Compound; Space group; Functional; Remark; Result
Ra2PdAg; Fm-3m; r2SCAN+rVV10; -; total magnetic moment 0.00 μB/formula unit
KNaTe; P63/mmc; r2SCAN+rVV10; -; total magnetic moment 0.00 μB per formula unit
Co3CuAl4; P3m1; rVV10; another spin order may be lower; total spin moment 3.4 μB per formula unit
ilmenite-type manganese metastannate; R-3; r2SCAN+rVV10; -; total magnetic moment 0.00 μB per formula unit
Rh4Co; I4/m; HISS; another spin order may be lower; net moment 5.67 μB/formula unit
InGaP2; F-43m; DFT-HSE06; -; total spin moment 0.00 μB/formula unit
Pt3P7; P1; r2SCAN+rVV10; -; magnetic moment 0.00 μB/formula unit
TiHf2V; F-43m; DFT-PBEsol; another spin order may be lower; magnetic moment per formula unit 1.25 μB
YCo5; P6/mmm; DFT (LDA); -; net moment 6.67 μB/formula unit
CuCoO3; R-3; DFT-r2SCAN; -; total magnetic moment per formula unit 0.00 μB
Sr8Bi5As; I-4; DFT-PBEsol; -; magnetic moment per formula unit 0.00 μB
CsLaTe2; R-3m; r2SCAN+rVV10; -; total spin moment 0.00 μB per formula unit